{"formula": "In1 Li2 S3 Se1 Y1", "sg": "#6", "xc": "GW (G0W0@r2SCAN)", "calculated E_gap [eV]": 2.15}
{"formula": "monolayer antimonene on NiTe2", "xc": "r2SCAN+rVV10", "work of adhesion W_adh for rigid separation [J/m²]": 0.302, "out-of-plane spacing between the 2D layer and the electrode [Å]": 3.26, "work function Φ of the contact [eV]": 4.67, "shift of the vacuum level caused by the 2D overlayer [eV]": -0.376}